| crystal | symmetry | theory | result |
|---|---|---|---|
| La4InGaN2 | P-6m2 | MACE-MPA-0 (machine-learned potential) | unit cell volume (8 atoms) 196.5 Å³; volume per atom 24.57 Å³ |
| Pb4MgS3Se2 | I4mm | HSE06 | conventional cell volume 527.3 Å³; number of formula units Z 2 |
| GaPGeS | P3m1 | PET-OMat-S+D3(BJ) (machine-learned potential) | unit-cell volume (Z = 1) 84.56 Å³ |
| wurtzite CdSe | P63mc | PBE | volume of the conventional unit cell 119.7 Å³; number of formula units Z 2 |